DFT results

## Hf6Co2Pt (Immm)
r2SCAN meta-GGA results
total moment μ_tot: 0.00 μB per formula unit

## Lu₂NCl₂ (P3̄m1, no. 164)
r2SCAN+rVV10 results
total moment μ_tot: 0.00 μB per formula unit